First-principles data

[r2SCAN meta-GGA] K2SrC2O6 in R-3m: E_f = -2.18 eV/atom
[r2SCAN meta-GGA] AlB2-type yttrium diboride (remark: without LO-TO splitting): ω_max(Γ) = 604 cm⁻¹
[r2SCAN+rVV10] cubic ZrOs2Si in Fm-3m, spin polarization neglected: B_0 = 268 GPa
[PET-OMat-S (machine-learned potential)] delafossite copper aluminum dioxide in R-3m, (0001) plane strained biaxially by -3%: κ_l,avg (300 K) = 70.12 W/(m·K), basal-plane (⊥ c) lattice thermal conductivity at T = 300 K = 66.62 W/(m·K), c-axis phonon thermal conductivity κ_ph at T = 300 K = 77.12 W/(m·K), average lattice thermal conductivity of the isotopically pure crystal at 300 K = 71.12 W/(m·K); vs measured: unstrained CuAlO2 (delafossite, R-3m): thermal conductivity 3.5 W/(m K) (298 K), thermal conductivity 3.5 W/(m K) (298 K, bulk material)
[HSE06+D3] monoclinic BiRb4Br3 in P2_1/m: E_f = -1.54 eV/atom
[r2SCAN meta-GGA] InAlN2 in R3m: calculated band gap = 1.25 eV; vs measured: Al0.5In0.5N (alloy, wurtzite, P63mc): optical gap 2.56 eV (film, sputtered on sapphire, degenerate n-type 10^20-10^21 cm-3, Burstein-Moss shifted)
[r2SCAN meta-GGA] tetragonal indium metal in I4/mmm: ρ_0λ along c = 7.765 10⁻¹⁶ Ω m²
[r2SCAN meta-GGA] hexagonal YSeH in P-6m2, [11-20] axis strained uniaxially by +2.4%: volume per atom = 16.9 Å^3/atom
[r2SCAN meta-GGA] TbAsS in Cmce (remark: 4f moments left out): total magnetic moment per atom = 0.00 μB per atom
[phonons alone in r2SCAN, at 300 K] LaRuSi in P4/nmm: electron mean free path at 300 K = 3.1 nm
[DFT (PBEsol)] orthorhombic Mo2TiC2 in Pnma: density ρ = 7.73 g/cm^3, DOS at E_F = 0.47 per eV per atom
[optB86b-vdW] RhOF in P63mc: density ρ = 6.32 g/cm^3
[r2SCAN+rVV10] monoclinic KBr2 in C2/m: total magnetic moment per atom = 0.00 μB per atom
[HSE06@PBE] WS2 in P63/mmc, -1.5% uniaxial strain along [1-100]: calculated band gap = 1.35 eV; vs measured: unstrained WS2 (P63/mmc): band gap 1.35 eV (indirect)
[r2SCAN meta-GGA] LaNiZn4 in P-6m2: density ρ = 7.50 g/cm^3, cohesive energy per atom = 2.76 eV/atom, DOS at E_F = 0.54 per eV per atom
[r2SCAN meta-GGA] ScPt4Ga in P4/mmm: density ρ = 16.07 g/cm^3, cohesive energy per atom = 5.90 eV/atom, DOS at E_F = 0.18 per eV per atom
[r2SCAN meta-GGA] orthorhombic MoScC2 in Pmmn: energy above the convex hull of competing phases = 27 meV per atom, DOS at E_F = 0.52 per eV per atom
[PBEsol, quasi-harmonic to first order] Ti4As3 in I-43d: average linear thermal expansion coefficient at 300 K (PBEsol) = 10.3 ×10⁻⁶ K⁻¹, DFT-PBEsol average linear TEC in the range 300–1000 K = 11.2 ×10⁻⁶ K⁻¹, average Grüneisen parameter at 300 K (PBEsol) = 1.77, (∂P/∂T)_V at 300 K from PBEsol = 4.40 MPa/K
[PBE+D3(BJ)] monoclinic SnZrSe4 in P2/m, atomically thin sheet, 1L: cleavage energy E_cl = 0.39 J m⁻²
[PET-OMAD-S (machine-learned potential)] BeZnSe2 in R3m, +1.5% biaxial strain in the (0001) plane: strain-induced change in total energy = 3.919 meV per atom, mean in-plane stress (negative in compression) = 2.094 GPa
[DFT (PBEsol)] wurtzite ZnO in P63mc, neutral O interstitial, 36-atom cell: calculated widest gap in the density of states around E_F = 0.578 eV, calculated energy gap between occupied and unoccupied states = 0.578 eV; vs measured: undoped ZnO (P63mc): band gap 3.4 eV (0 K)
[SevenNet-l3i5 (machine-learned potential)] La2BiO2 in I4/mmm, (100) surface, 6.1 Å film: surface energy γ = 0.70 J m⁻²
[an independent-particle absorption spectrum (r2SCAN, shifted to HSE06's gap)] monoclinic antimony telluride iodide in C2/m (remark: by direct transitions alone, 0.42 eV above the indirect gap): optical absorption edge taken at α = 1 μm⁻¹ = 1.61 eV
[DFT (PBE)] rhombohedral Al3Pt3RhGe in R3: E_f = -0.84 eV/atom
[r2SCAN meta-GGA] PbZnB2O5 in C2: total magnetic moment per atom = 0.00 μB per atom
[r2SCAN meta-GGA] tetragonal Mn4NaCsP4 in I4mm: calculated band gap = 0.00 eV
[r2SCAN meta-GGA] monoclinic CoMn3H5 in C2/c: density ρ = 5.48 g/cm^3, cohesive energy per atom = 2.88 eV/atom, DOS at E_F = 0.16 per eV per atom
[r2SCAN+U] triclinic MnCoCuF6 in P1: total magnetic moment per atom = 0.78 μB per atom
[HSE06@PBE] wurtzite cadmium monosulfide: calculated band gap = 2.12 eV; vs measured: band gap 2.42 eV (wurtzite, at Γ)
[r2SCAN+rVV10] Pb2MgF6 in P-3: volume per atom = 13.2 Å^3/atom
[r2SCAN+U+rVV10] orthorhombic W2HBr5 in Ama2: volume per atom = 28.2 Å^3/atom
[DFT (PBE)] TiWN in P4/nmm: DOS near E_F (about ±0.2 eV) = 0.882 states/eV per atom